aluminium nitride [Fm-3m] by r²SCAN -> cell volume 65.62 Å³, number of formula units Z 4
Mo [Im-3m] by PET-OMAD-S (machine-learned potential) -> cell volume (2 atoms) 30.66 Å³
PbCa2Cl6 [C2/m] by rVV10 -> cell volume (Z = 2) 490.1 Å³
B2Al4Sb3As3 [P3m1] by PET-OMat-S (machine-learned potential) -> cell volume 275.3 Å³, number of atoms in the cell 12
indium trifluoride [R-3c] by GGA-PBEsol -> cell volume (hexagonal axes) 360.4 Å³, number of formula units Z 6
AlCu3Mg2 [R-3m] by r²SCAN -> cell volume (hexagonal axes) 262.8 Å³, number of formula units Z 3, volume per atom 14.60 Å³
Pd7Sr [Fm-3m] by HSE -> cell volume 528.3 Å³, number of formula units Z 4, volume per atom 16.51 Å³
Bi2MgO6 [P-31m] by MACE-MPA-0 (machine-learned potential) -> cell volume 122.4 Å³, number of atoms in the cell 9
Zn2NiTi [I4/mmm] by r²SCAN -> cell volume (16 atoms) 214.6 Å³
Pb4SSeTe2 [Pmmm] by r²SCAN -> cell volume 253.7 Å³, number of formula units Z 1
Zn4CdMg3O8 [Pm] by GGA-PBE -> cell volume 205.0 Å³, number of formula units Z 1
BaSrTi2O6 [P4mm] by GGA-PBEsol -> cell volume 123.1 Å³, number of atoms in the cell 10, volume per atom 12.31 Å³